Compound; Symmetry; Case; experiment; Functional; Remark; VBM depth below vacuum [eV]
orthorhombic LiVO(PO4); -; (100) slab, outermost layer O, subsurface O2P, from the bulk band edges; -; r²SCAN+U; -; 6.44
AsSe2; #12; (310) slab, outermost layer Se, subsurface Se and As, from the bulk band edges; -; r²SCAN+rVV10; -; 5.28
Hf3ZrO8; P-1; (10-2) surface, ending in 4 O over 2 O, from the bulk band edges; -; DFT (r2SCAN); -; 6.27
ordered Ge0.75Si0.25; #115; (101) slab, outermost layer 2 Ge, subsurface GeSi, from the bulk band edges; -; DFT (r2SCAN); -; 4.93
CuFeO3; #148; (10-11) slab, outermost layer O, subsurface Cu, O and Fe, from the bulk band edges; -; hybrid DFT (HSE06); -; 7.23
ordered Hg0.5Cd0.5Te; #62; (100) slab; -; r²SCAN+rVV10; -; 5.20
2H-ZnSe; -; (11-20) slab; ZnSe (phase not stated): surface ionisation energy = 6.82 eV (photothreshold); DFT (r2SCAN); -; 6.00
C10H12CdN4O4; #2; (101) slab, outermost layer H, subsurface H (out of CH), CN, C, C2ON2H3 (out of C2O2N2H4) and C, from the bulk band edges; -; r²SCAN+rVV10; -; 6.71
K2Sn(NH2)6; #148; (0001) slab, outermost layer K, subsurface 3 H, from the bulk band edges; -; DFT (r2SCAN); -; 4.38
laihunite (Fe3Si2O8); -; (101) slab, outermost layer O, subsurface O and SiO2, from the bulk band edges; -; r²SCAN+U; -; 6.59
RbSbO2; C2/c; (110) surface, ending in Rb over O, from the bulk band edges; -; DFT (r2SCAN); -; 3.33
Ho2CCl2; #166; (0001) slab; -; r²SCAN+rVV10; 4f levels left out; 5.97
PbTiO3; #63; (111) slab; PbTiO3 (P4mm): surface ionisation energy = 6.9 eV (valence band maximum relative to vacuum); DFT (r2SCAN); -; 6.12
NaSrAs; #216; (110) slab, thickness t = 7.6 Å; -; HISS+SOC; -; 3.97
SnNb2O6; C2/c; (001) surface, 8.3 Å film; -; HSE03; -; 7.29
VSe2; -; atomically thin sheet; -; hybrid DFT (HSE06); -; 6.23
SnHgSe2; -; atomically thin sheet, 2L, parallel orientation, Se eclipsing Se; -; r²SCAN+D3(BJ); doubtful; 4.25
BiS2; P21; (101) surface, ending in S over Bi, from the bulk band edges; -; r²SCAN+rVV10; -; 5.40
Cs3HgBr5; #62; (011) slab, outermost layer Br, subsurface Br and Cs, from the bulk band edges; -; hybrid DFT (HSE06); -; 6.98
Sr2GeO4; #14; (001) slab, outermost layer SrO, subsurface O, from the bulk band edges; -; hybrid DFT (HSE06); -; 5.45
PbBi6O12; #148; (21-31) slab; -; DFT (r2SCAN); -; 5.42
Ag3F8; P21/c; (010) surface, ending in F over Ag and F, from the bulk band edges; -; hybrid DFT (HSE06); -; 11.05
CaSi2B2O8; #2; (100) slab, outermost layer O, subsurface SiO, from the bulk band edges; -; DFT (r2SCAN); -; 8.11
Nb2O3; #148; (10-11) slab, thickness t = 12.5 Å; -; hybrid DFT (HSE06); -; 4.89